Formula & Symmetry & Theory & Remark & Result \\
\hline
Tl3HgBr5 & P4/mmm & r²SCAN+rVV10 & - & conventional cell volume (9 atoms) 275.8 Å³; volume per atom 30.64 Å³ \\
FeRh2Ir & Cm & DFT (r2SCAN) & - & conventional cell volume (8 atoms) 108.5 Å³ \\
ZnYAl$_{4}$ intermetallic & P$\bar{3}$m1 & PET-OMat-S (machine-learned potential) & - & conventional cell volume (Z = 2) 229.0 Å³ \\
Zr4Si3Te5 & P-42m & r²SCAN+D4 & - & conventional cell volume (Z = 1) 288.2 Å³ \\
Cu$_{2}$HgTiSSe$_{3}$ & Cm & HISS+SOC & - & conventional cell volume 361.1 Å³; number of atoms in the cell 16 \\
barium vanadium oxide (BaV$_{10}$O$_{15}$) & Cmce & r²SCAN+U & - & conventional cell volume 1124 Å³; number of formula units Z 4 \\
Zr3IrN & Cmcm & DFT (r2SCAN) & - & conventional cell volume (20 atoms) 338.8 Å³ \\
PtCo$_{5}$Pd$_{2}$ intermetallic & P3m1 & MACE-MPA-0 (machine-learned potential) & - & conventional cell volume (8 atoms) 103.2 Å³ \\
CoPt$_{2}$Ni intermetallic & Pmm2 & EAM (force field) & - & conventional cell volume (4 atoms) 51.25 Å³; volume per atom 12.81 Å³ \\
lanthanum thallium sulfide (LaTl$_{5}$S$_{4}$) & C2/m & DFT (PBEsol) & - & conventional cell volume (20 atoms) 577.3 Å³ \\
lanthanum iron aluminum carbide (La$_{2}$Fe$_{2}$Al$_{2}$C) & C2/m & DFT (r2SCAN) & - & conventional cell volume 266.9 Å³; number of atoms in the cell 14 \\
cesium vanadium nitride (CsVN$_{2}$) & Fd$\bar{3}$m & r²SCAN+rVV10 & - & conventional cell volume 569.9 Å³; number of formula units Z 8 \\
lithium chloride (LiCl) & P6$_{3}$mc & DFT (r2SCAN) & - & conventional cell volume (Z = 2) 81.80 Å³ \\
Pb$_{2}$SSe & P4/nmm & PET-OMat-S (machine-learned potential) & - & conventional cell volume 228.7 Å³; number of formula units Z 2 \\
TiRh$_{2}$Co intermetallic & C2/m & DFT (PBEsol) & - & conventional cell volume 102.9 Å³; number of atoms in the cell 8 \\
Hf6Ge4Si4SbTe & Pmm2 & DFT (r2SCAN) & - & conventional cell volume (16 atoms) 294.9 Å³ \\
In$_{2}$Al$_{3}$As$_{3}$Sb$_{2}$ & Imm2 & PET-OMat-S (machine-learned potential) & - & conventional cell volume 567.6 Å³; number of atoms in the cell 20 \\
Ti$_{2}$Ni$_{2}$Sn intermetallic & P4$_{2}$/mnm & DFT (r2SCAN) & - & conventional cell volume 293.6 Å³; number of atoms in the cell 20 \\
cerium boride (CeB$_{4}$) & P4/mbm & SCAN & - & conventional cell volume 208.0 Å³; number of atoms in the cell 20 \\
barium lutetium niobium oxide (Ba$_{2}$LuNbO$_{6}$) & P2$_{1}$/c & DFT (r2SCAN) & - & conventional cell volume (Z = 2) 297.6 Å³; volume per atom 14.88 Å³ \\
MgHg$_{2}$SSe$_{2}$ & P3m1 & BEEF-vdW & - & conventional cell volume 139.1 Å³; number of atoms in the cell 6; volume per atom 23.18 Å³ \\
Pt$_{3}$Al$_{7}$ intermetallic & Im$\bar{3}$m & MEAM (force field) & - & conventional cell volume (40 atoms) 717.8 Å³ \\
VTiGeSi$_{3}$ & C2 & PET-MAD-S 1.6 (machine-learned potential) & - & conventional cell volume 163.2 Å³; number of formula units Z 2 \\
MgGe$_{3}$O$_{4}$ & P4mm & rev-vdW-DF2 & - & conventional cell volume (Z = 1) 120.7 Å³ \\
cesium iron palladium fluoride (CsFePdF$_{6}$) & F$\bar{4}$3m & r²SCAN+U & - & conventional cell volume (Z = 4) 578.2 Å³ \\
scandium tantalum carbide (ScTaC$_{2}$) & R$\bar{3}$m & DFT (PBEsol) & - & conventional cell volume (hexagonal axes) 137.2 Å³; number of formula units Z 3 \\
lutetium cobalt boride (LuCo$_{3}$B$_{2}$) & P6/mmm & DFT (PBEsol) & - & conventional cell volume 61.68 Å³; number of formula units Z 1; volume per atom 10.28 Å³ \\
HgAlSbTe & Pmm2 & DFT (r2SCAN) & - & conventional cell volume 129.1 Å³; number of formula units Z 1 \\
ordered PtGe$_{0.5}$Si$_{0.5}$ & P2$_{1}$/m & DFT (PBE) & - & conventional cell volume 129.3 Å³; number of atoms in the cell 8 \\
Cd2TiSn2O8 & C2/m & DFT (r2SCAN) & - & conventional cell volume (Z = 2) 340.1 Å³ \\
Ga4Al4N7Sb & Cm & DFT (PBEsol) & - & conventional cell volume 401.0 Å³; number of atoms in the cell 32 \\
Li2TlAsSe4 & I-42m & SevenNet-0 (machine-learned potential) & doubtful: it relaxed to a cell whose proportions differ from the given one's by over 8% & conventional cell volume 412.2 Å³; number of formula units Z 2 \\